When AlBNAs (R3m, No. 160) is calculated with SCAN, the lowest Γ-point phonon frequency excluding acoustic modes (imaginary reported as negative) is 181.3 cm^-1.
We ran PBE on Re3Pt (P63/mmc, No. 194) and found that its formation energy is -0.24 eV atom⁻¹.